First-principles data

At the r2SCAN+U level, Cu5MnF12 [C2/m] shows an E_hull of 9 meV per atom and a theoretical density of 4.78 g/cm³. At the r2SCAN+rVV10 level, Sr8AgBi5 [I-4] shows an E_hull of 19 meV per atom, a cohesive energy Ec of 3.26 eV/atom, a theoretical density of 6.00 g/cm³ and a formation energy with SOC of -0.992 eV/atom. At the r2SCAN+rVV10 level, C14H12N4O4 [Pc] shows an E_hull of 318 meV per atom, a cohesive energy Ec of 5.05 eV/atom and a theoretical density of 1.49 g/cm³. According to r²SCAN, NaAcH2F6 [C2/c] has an E_hull of 66 meV per atom, a cohesive energy Ec of 4.52 eV/atom, a theoretical density of 4.88 g/cm³ and a formation energy with SOC of -3.060 eV/atom. At the r2SCAN+rVV10 level, C19H24N4O2 [P1] shows an E_hull of 125 meV per atom, a cohesive energy Ec of 4.82 eV/atom and a theoretical density of 1.35 g/cm³. At the r2SCAN+rVV10 level, RbLiAg2Te2 [C2/m] shows an E_hull of 11 meV per atom, a cohesive energy Ec of 3.00 eV/atom, a theoretical density of 5.57 g/cm³ and a formation energy with SOC of -0.691 eV/atom. At the r²SCAN level, Ba2La3Ti3NbO15 [P3c1] shows an E_hull of 7 meV per atom, a cohesive energy Ec of 6.79 eV/atom and a theoretical density of 6.10 g/cm³. According to r2SCAN+rVV10, PdN2F3 [C2/m] has an E_hull of 111 meV per atom, a cohesive energy Ec of 3.69 eV/atom and a theoretical density of 3.67 g/cm³. At the r²SCAN level, ScInWO6 [P-31c] shows an E_hull of 34 meV per atom, a cohesive energy Ec of 6.09 eV/atom, a theoretical density of 6.80 g/cm³ and a formation energy with SOC of -2.595 eV/atom. According to r²SCAN, Li2Ba2US5 [C2/m] has an E_hull of 0.0 meV per atom, a cohesive energy Ec of 4.79 eV/atom, a theoretical density of 4.63 g/cm³ and a formation energy with SOC of -2.042 eV/atom. According to r²SCAN, Ba6PtRu2O12Cl2 [P-3m1] has an E_hull of 1 meV per atom, a cohesive energy Ec of 5.19 eV/atom, a theoretical density of 5.54 g/cm³ and a formation energy with SOC of -2.269 eV/atom. At the r2SCAN+rVV10 level, Rb2ZrAs2 [Ibam] shows an E_hull of 8 meV per atom, a cohesive energy Ec of 3.60 eV/atom and a theoretical density of 3.77 g/cm³.